Formula	Symmetry	System	Functional	Remark	Result
Ga₂Mg₃	P4/mbm	-	DFT (r2SCAN)	-	width of hyperbolic range 0.00 eV; mean interband ε2 from 800 to 2500 nm 42
TeCl(111) slab	C2/m	-	r²SCAN+rVV10	-	surface energy 0.21 J/m²
VTiP	Pnma	-	DFT (r2SCAN)	-	interband ε2 (0.5 eV) 74; interband ε2 (0.75 eV) 51; interband ε2 (1 eV) 37; interband ε2 (1.25 eV) 32; interband ε2 (1.5 eV) 29; interband ε2 (2 eV) 24
Ir₂Rh₂Co	Immm	-	DFT (r2SCAN)	-	mean Bader charge (Co) 0.49 e; mean Bader charge (Rh) 0.02 e; mean Bader charge (Ir) -0.26 e
C₁₃H₁₅BrF₄N₂	Cc	-	hybrid DFT (HSE06)	-	theoretical least direct gap 4.13 eV; theoretical band gap with spin-orbit coupling 4.04 eV
In₂AuCa₆	P4₂/mnm	-	DFT (r2SCAN)	-	nearest neighbours (Ca–Au) 3.07 Å; nearest neighbours (Ca–In) 3.29 Å
InSc₂S	R3̄m	-	hybrid DFT (HSE06)	-	lowest optical phonon at the zone centre (negative if imaginary) 104.9 cm⁻¹
MgS (100)/tetragonal HfO₂ (001) junction	-	-	r²SCAN+rVV10	-	work of separation 1.64 J/m²; shortest distance across 1.99 Å; interface dipole -0.849 eV
half-Heusler PtTiGe	F4̄3m	antimony replacing germanium	r²SCAN with HSE06 band edges	further charges may be stable	transition level above valence band (+1/0) 1.61 eV; transition level below conduction band (+1/0) 0.02 eV
Ag₃PS₄	Pmn2₁	-	DFT (r2SCAN)	-	bulk over shear modulus 3.78; longitudinal sound speed 3.53 km/s; transverse sound speed 1.56 km/s; mean sound speed 1.76 km/s; Debye temperature 189 K; minimum lattice thermal conductivity 0.48 W/(m K)
B-Nb₂O₅	C2/c	titanium replacing niobium	r²SCAN with HSE06 band edges	-	emission width at 300 K (electron capture at charge 0) 0.63 eV
C22H30N2O12	P-1	-	r²SCAN+rVV10	-	shear modulus 8.9 GPa; Young's modulus 23.3 GPa; Poisson ratio 0.31; density 1.55 g/cm³; hydrostatic bulk modulus 16.6 GPa; universal anisotropy index 8.2
PbBaCs₂F₆	Fm3̄m	-	hybrid DFT (HSE06)	-	theoretical band gap 5.77 eV
TiAs₂O₇	C2/c	fluorine replacing oxygen, site 8f at 0.11 0.18 0.13, in the growth that favours it most	r²SCAN with HSE06 band edges	-	formation energy with Fermi level at valence band top (charge +1) -2.05 eV; formation energy with Fermi level at valence band top (charge -1) 4.57 eV
LaMoN3	C2/c	-	DFT (r2SCAN)	-	energy above hull 0.0 meV/atom; cohesive energy 5.89 eV/atom; density 5.63 g/cm³
SrLiSb	P4/nmm	-	DFT (PBEsol)	doubtful	static dielectric constant 20.2
PbGe₈Si₇S₃₂	P4̄	-	r²SCANh	-	density 2.94 g/cm³
AlCoMn	P4₂/mnm	-	DFT (r2SCAN)	-	density 6.19 g/cm³; energy above competing phases 44 meV/atom; cohesive energy 4.20 eV/atom; states at Fermi level 0.35 per eV per atom
AuPdTe₃	P2₁/m	-	hybrid DFT (HSE06)	-	theoretical band gap 0.00 eV
GaAl3N3As	P3m1	-2.4% biaxial strain in the (0001) plane	N12	-	volume 12.4 Å³ per atom
KRb₂Cl₃	P3̄m1	-	HSE06+BSE	-	binding energy of the lowest direct exciton 1.130 eV; energy of the lowest bright exciton 5.122 eV; refractive index at 589 nm with excitons 1.686
Zr₃S₂Se₄	R3	+2% uniaxial strain along [0001]	DD-RSH-CAM	-	theoretical smallest direct gap 1.928 eV
HfCo2Ga3	P6/mmm	-	DFT (r2SCAN)	-	plasma frequency 2.39 eV; rms Fermi velocity 3.05 ×10⁵ m/s; resistivity times mean free path 31.3 ×10⁻¹⁶ Ω m²; lowest plasma frequency 1.67 eV; highest plasma frequency 3.39 eV; resistivity times mean free path along best axis 18.3 ×10⁻¹⁶ Ω m²
GaCuSTe	I2₁2₁2₁	-	DFT (LDA)	-	volume 21.9 Å³ per atom